First-principles data

Calculations on a N antisite on the O site in ZnAlON in Pmc2$_{1}$ with r²SCAN with HSE06 band edges yield a number of unpaired electrons in the 0 charge state of 1 and a number of unpaired electrons in the -1 charge state of 0.00.

Calculations on electrons in BaAg2SiTe3S in Cm with HSE06 with spin–orbit coupling yield a peak thermoelectric power factor per relaxation time at 300 K of 5.1 ×10¹⁰ W/(m K² s), a peak thermoelectric power factor per relaxation time at 600 K of 16 ×10¹⁰ W/(m K² s) and a peak thermoelectric power factor per relaxation time at 900 K of 28 ×10¹⁰ W/(m K² s).

With r²SCAN with the coupling to phonons, we obtain for lanthanum nickel silicide (LaNi$_{2}$Si$_{2}$) in P4/nmm (spin-orbit: if heavy) a Sommerfeld constant from r2SCAN with any spin-orbit coupling correction included of 11.53 mJ/(mol K²).

With r2SCAN, we obtain for intermetallic Ti$_{3}$TaRh$_{4}$ in Pmma a d$_{NN}$(Ti–Rh) of 2.64 Å and a d$_{NN}$(Ta–Rh) of 2.69 Å.

With r²SCAN+D3(BJ), we obtain for NbSnS2Se2 in P-3m1 (+1.2% biaxial strain in the (0001) plane) a lowest q = 0 optical phonon frequency ν$_{opt}$ (minus sign if imaginary) of 29.47 cm-1.

Calculations on intermetallic Fe$_{8}$Ir in I4/mmm with r2SCAN yield an optical dielectric constant (real part, 633 nm) of -1.9 and an imaginary part of the dielectric function at 633 nm of 20.

Calculations on LiFeGe$_{2}$O$_{6}$ in C2/c (at 600 K) with r²SCAN+U yield a percentage ratio of third-order to harmonic forces under classical thermal sampling of 22, a four-phonon share of heat-carrying phonon scattering in per cent of 20 and a percentage of lattice thermal conductivity from wave-like tunnelling of 23.

Calculations on the (11-20) surface of iron silicide (Fe$_{2}$Si) in P-3m1 (Fe$_{2}$Si termination above Fe$_{2}$Si) with r2SCAN yield a scalar surface stress ½ Tr f (positive if tensile) of 1.9 N/m.

With r2SCAN, we obtain for samarium platinum germanide (Sm$_{2}$Pt$_{3}$Ge$_{5}$) in Ibam a theoretical density of 11 g/cm^3.

Calculations on CrAlSi in Fdd2 with r2SCAN yield a N(E$_{F}$) of 0.21 per eV per atom.

With r²SCAN with HSE06 band edges, we obtain for a native O interstitial in α-quartz SiO$_{2}$ a ZPL (h⁺ capture at q = -1) of 3.95 eV, a structural relaxation energy after a defect of charge -1 captures a hole of 2.69 eV, a vertical emission energy for radiative hole capture by the -1 state of 1.26 eV and a full width at half maximum of the emission band at 300 K for hole capture at charge -1 of 0.95 eV.

Calculations on ZrTi3N2 in Imma (at 8 GPa) with PET-OMat-S (machine-learned potential) yield a lowest q = 0 optical phonon frequency ν$_{opt}$ (minus sign if imaginary) of -147.0 cm-1.